monoclinic RbTlGeS3 [C2/m, No. 12]
functional: r2SCAN+rVV10, averaged at 300 K
⟨mh*⟩: 1.23 mₑ